DFT results

| formula | symmetry | case | method | total magnetic moment per atom [μ_B/atom] |
|---|---|---|---|---|
| NbWTiO9 | P3m1, trigonal | constrained to the NbWIrO9 lattice | PBEsol | 0.04 |
| Cs2HgZn3F12 | C2/m | - | r2SCAN | 0.00 |
| Heusler Au2ZrIn | Fm-3m, cubic | - | r2SCAN | 0.00 |
| TaSiAs | P4/nmm, tetragonal | - | r2SCAN | 0.00 |
| HfCoIrAl | F-43m | - | r2SCAN | 0.00 |
| Ti12CuGa3 | P4/mmm, tetragonal | - | r2SCAN | 0.00 |
| Cs3BaPb2Po(CO3)2F3 | P3m1 | - | r2SCAN | 0.00 |
| MnTi2S6 | P-3m1 | - | r2SCAN+rVV10 | 0.33 |
| V2Cr2C3 | R-3m, rhombohedral | - | r2SCAN | 0.00 |
| VCo3Al2 | P4/mmm, tetragonal | +2.4% [001] uniaxial strain | TASK | 0.38 |
| Ni2HfZrS6 | P3m1 | - | r2SCAN+rVV10 | 0.05 |
| NbIr3 | Pm-3m, cubic | - | r2SCAN | 0.00 |